Computed values

With r²SCAN, we obtain for tetragonal Nb3Ta2Hf (space group P4/mmm, #123) a plasma frequency ω_p of 6.39 eV, a Fermi velocity v_F (rms) of 4.21 ×10⁵ m/s, a ρ_0λ product of 5.56 ×10⁻¹⁶ Ω m², a minimum plasma frequency of 4.71 eV, a maximum plasma frequency of 7.08 eV and a resistivity × MFP along the best axis of 4.57 ×10⁻¹⁶ Ω m².